Computed values

crystal; space group; functional; result
LiNaO2; P4/mmm; DFT-PBE; "volume of the conventional unit cell 46.52 Å³; number of atoms in the cell 4"
beta-cristobalite SiO2; I-42d; non-SCC DFTB (tight binding); "volume of the conventional unit cell 169.0 Å³; number of formula units Z 4"